Calculated properties

| crystal | space group | system | method | result | expt. |
|---|---|---|---|---|---|
| oldhamite (CaS) | - | - | SCAN | zone-center TO phonon frequency 230 cm^-1 | zone-centre TO phonon = 229 cm⁻¹ |
| In<sub>2</sub>Sr<sub>3</sub> | C2/c | - | r2SCAN meta-GGA | imaginary part of the dielectric constant due to interband transitions at 3 eV 5.6; imaginary part of the dielectric constant due to interband transitions at 5 eV 4.5 | - |
| 9R-MnBaO<sub>3</sub> | R-3m | 300 K | r2SCAN+U | frequency ω at which the normalized cumulative κ<sub>L</sub> of 100 nm grains reaches 50% 93 cm^-1; frequency ω at which the normalized cumulative κ<sub>L</sub> of 100 nm grains reaches 90% 376 cm^-1 | - |
| PdRhLa<sub>2</sub>As<sub>2</sub>O<sub>2</sub> | P-4m2 | - | r2SCAN meta-GGA | B<sub>0</sub> 93 GPa | - |